r²SCAN+rVV10 run on La5RhSe4 (I4/mmm) finished: reflectance dip wavelength = 560 nm, dip reflectance = 22 %
DFT-r2SCAN run on NbW2Si6 (C222) finished: ΔEf = -0.34 eV/atom
r²SCAN+rVV10 run on CeNdH2Br4 (P-6m2) (remark: 4f levels left out) finished: hull distance = 0.0 meV/atom, ρ_calc = 5.18 g/cm3, total magnetization excluding the 4f moments of neodymium = 0.00 μB per formula unit
DFT-r2SCAN run on LiAgPa2O6 (R3) finished: Bader volume averaged over Li sites = 3.5 Å3, Bader volume averaged over Ag sites = 18.3 Å3, Bader volume averaged over Pa sites = 15.7 Å3, Bader volume averaged over O sites = 14.5 Å3
DFT-r2SCAN run on Cu2Au2Zn (C2/m) finished: ΔEf = -0.11 eV/atom
DFT-r2SCAN run on Mg2RhIn3 (Pmma) finished: EFG Vzz (Rh) = 4.30 ×10²¹ V/m², η of the EFG at Rh = 0.85
HSE06 + SOC run on rhombohedral Ca3SiO5 (R3m), holes finished: 600 K Seebeck coefficient when doped to 1e+18 carriers per cubic centimeter = 744 uV/K, 600 K Seebeck coefficient when doped to 1e+19 carriers per cubic centimeter = 545 uV/K, 600 K Seebeck coefficient when doped to 1e+20 carriers per cubic centimeter = 347 uV/K, 600 K Seebeck coefficient when doped to 1e+21 carriers per cubic centimeter = 154 uV/K
r²SCAN + SOC run on ScMnCuSi2 (I-4m2) finished: magnetocrystalline anisotropy K = -0.38 MJ/m³, magnetic anisotropy ΔE = -0.18 meV per magnetic atom, magnetization due to electron spin = 0.52 T
DFT-PBEsol run on Ba5YC6 (C2/m), at the lattice parameters of Ba5YO6 finished: ⟨dNN⟩ = 2.489 Å
DFT-r2SCAN run on CrPuS3 (Pnma) finished: charge-current spin polarization Pj = 100 %
DFT-r2SCAN run on Li6Sb2S7 (C2/m) finished: Bader volume averaged over Li sites = 3.9 Å3, Bader volume averaged over Sb sites = 16.7 Å3, Bader volume averaged over S sites = 32.2 Å3
r²SCAN+U+rVV10 run on CsKFeCl4 (P2_1) finished: m*h,a = 7.0 mₑ, effective hole mass parallel to b = 8.5 mₑ
DFT-r2SCAN run on LiPa2TaO8 (Cmmm) finished: hull distance = 99 meV/atom, cohesive energy = 7.13 eV/atom, ρ_calc = 7.92 g/cm3, E_form (SOC) = -3.399 eV/atom
band alignment in G0W0 (on r²SCAN's bands) run on (10-11) BaPb2Br6 surface (P-31m) finished: surface ionisation potential of the most stable crystal face from one-shot GW = 7.98 eV, surface one-shot GW electron affinity at the most stable facet = 2.82 eV
DFT-r2SCAN run on Cu39Zr33Si28 glass (remark: a learned potential made the glass) finished: volumetric mass density = 6.570 g/cm3, formation energy per atom = -0.386 eV/atom
r²SCAN+rVV10 run on amorphous Si53N26H13O8 at 2.185 g/cm³ (remark: a learned potential made the glass; this method failed its lab check; its conductivities tend to be low) finished: AF thermal conductivity at room temperature = 0.638 W/m-K, coefficient of thermal diffusivity at room temperature = 0.380 mm²/s
DFT-r2SCAN run on LiTlInF6 (P312) finished: electron effective mass in the ab plane = 2.3 mₑ, effective electron mass in the c direction = 1.4 mₑ
DFT-r2SCAN run on CuMg2WO6 (P1) finished: ΔEf = -2.25 eV/atom
HSE06, as a correction to r²SCAN+rVV10 run on (0001) hexagonal CrSi2 surface finished: E_vac − E_VBM (HSE06) = 4.15 eV, surface HSE06 electron affinity = 2.77 eV
DFT-r2SCAN run on HfFeCo2 (P4/mmm) finished: total magnetic moment per atom = 1.45 μB per atom
DFT-r2SCAN run on Ca6Au5Sb (Immm) finished: real part of the relative permittivity at 633 nm = -4.6, ε2 at 633 nm = 13
r²SCAN with HSE06 band edges run on tetragonal scheelite BiVO4, Bi vacancy (Vac(Bi)) (remark: further charges may be stable) finished: (+1/−3) charge transition level above the VBM = 0.52 eV, (+1/−3) charge transition level below the CBM = 2.77 eV
DFT-r2SCAN run on Rb5InPb8 (R-3m) finished: linear pressure coefficient of Eg = -214 meV/GPa, calculated change in band gap per unit volumetric strain = 2.88 eV, calculated V(∂Eg^dir/∂V) = 3.09 eV, bulk modulus = 13.5 GPa
DFT-r2SCAN run on TaNiPt6 (Fmmm) finished: average partial charge on tantalum by Bader partitioning = 1.82 e, average partial charge on nickel by Bader partitioning = 0.31 e, average partial charge on platinum by Bader partitioning = -0.35 e
HSE06 + SOC run on Y3CuSnS7 (P6_3), p-type conduction finished: (PF/τ)_max (300 K) = 6.6 ×10¹⁰ W/(m K² s), (PF/τ)_max (600 K) = 11 ×10¹⁰ W/(m K² s), (PF/τ)_max (900 K) = 12 ×10¹⁰ W/(m K² s)
DFT-PBEsol run on Mn2Mo2Fe (P4/m), 1 + 1 superlattice finished: total magnetic moment per atom = 0.75 μB per atom
DFT-r2SCAN run on Nd2Rh2Al (C2/c) finished: bulk elastic modulus = 98 GPa
DFT-r2SCAN run on ussingite (Na2AlSi3O8(OH)) finished: electron effective mass mn* (density of states) = 0.50 mₑ, effective density of states for electrons at room temperature = 9e+18 cm⁻³, E_CB2 − E_CB1 = 2.16 eV, hole mass = 18 mₑ, mdh* = 18 mₑ, VB effective density of states at room temperature = 1.9e+21 cm⁻³
DFT-r2SCAN run on Sc2TiAlN (P4/mmm) finished: total magnetic moment per atom = 0.00 μB per atom
DFT-r2SCAN run on ordered GaAs0.875P0.125 (F-43m) finished: hole Fröhlich mass = 0.37 mₑ, Fröhlich effective mass for electrons = 0.063 mₑ
DFT-r2SCAN run on LaSi5 (Immm) finished: ΔEf = -0.13 eV/atom
r²SCAN+rVV10 run on C20H17GeN (P-1) finished: hull distance = 196 meV/atom, cohesive energy = 5.16 eV/atom, ρ_calc = 1.48 g/cm3